Simulation summary

| compound | space group | functional | result |
|---|---|---|---|
| monoclinic BaF₇NiZn | P2₁/c, no. 14 | r2SCAN+U | effective mass of electrons at an angle of 16° to the normal of the ab plane 6.7 mₑ; electron effective mass along [010] 17 mₑ; effective electron mass at 16° to the a direction 21 mₑ |
| monoclinic Ag₅Ba₂BiS₆ | C2/m, no. 12 | r²SCAN | electron effective mass along [010] 0.24 mₑ; electron effective mass along a 2.0 mₑ |
| NaLiPr2Te4 | P2/m | r2SCAN+rVV10 | conduction-band effective mass at 8° from the c axis 0.39 mₑ; electron effective mass along [010] 0.40 mₑ; electron eff. mass (8° off the (100) normal) 0.51 mₑ |
| orthorhombic La₄O₄S₃ | Amm2, no. 38 | r²SCAN | electron effective mass along a 0.21 mₑ; electron effective mass along [010] 1.8 mₑ; electron effective mass along [001] 2.9 mₑ |
| monoclinic Cs₂F₆RbSm | P2₁/c, no. 14 | r²SCAN | effective mass of electrons at an angle of 9° to the normal of the ab plane 0.49 mₑ; electron effective mass along [010] 0.50 mₑ; effective electron mass at 9° to the a direction 0.51 mₑ |
| tetragonal CsI₂ | I4/mmm, no. 139 | r2SCAN+rVV10 | conduction-band effective mass parallel to the ab plane 5.8 mₑ; electron effective mass along [001] 0.40 mₑ |
| gittinsite (CaO₇Si₂Zr) | - | r²SCAN | conduction-band effective mass normal to the (001) plane 2.4 mₑ; electron effective mass along a 4.2 mₑ; electron effective mass along [010] 5.2 mₑ |
| monoclinic Ba₆PdSe₅ | C2/m, no. 12 | r2SCAN+rVV10 | electron m* at 4° relative to [101̄] 1.2 mₑ; electron m* at 4° relative to [101] 1.4 mₑ; electron effective mass along [010] 3.2 mₑ |
| tetragonal BiCr₂NaO₈ | I4̄m2, no. 119 | r²SCAN | conduction-band effective mass parallel to the ab plane 3.7 mₑ; electron effective mass along [001] 0.67 mₑ |
| triclinic C₁₆H₁₈Cl₂N₂OZn | P1̄, no. 2 | r2SCAN+rVV10 | electron m* at 10° relative to [11̄0] 6.0 mₑ; electron m* at 14° relative to [110] 27 mₑ |
| monoclinic Br₄NaTi | P2/m, no. 10 | r2SCAN+U+rVV10 | electron effective mass along [010] 8.4 mₑ; effective mass of electrons at an angle of 17° to the normal of the ab plane 18 mₑ; effective electron mass at 17° to the a direction 36 mₑ |
| Y3O3Se | R-3 | r²SCAN | conduction-band effective mass parallel to the ab plane 0.54 mₑ; electron effective mass along [001] 0.97 mₑ |
| monoclinic CaO₅SiV | C2/c, no. 15 | r2SCAN+U | electron effective mass along [001] 0.72 mₑ; electron effective mass perpendicular to the bc plane 12 mₑ |
| CaV4O8 | C2/m | r2SCAN+U | electron effective mass along a 2.1 mₑ; electron effective mass along [010] 2.8 mₑ |
| Ga3Sn(BO3)4 | R32 | r²SCAN | conduction-band effective mass parallel to the ab plane 4.6 mₑ; electron effective mass along [001] 2.2 mₑ |
| monoclinic AuCsO₈S₂ | P2₁/c, no. 14 | r²SCAN | electron effective mass along [010] 28 mₑ; conduction-band effective mass at 6° from the c axis 30 mₑ |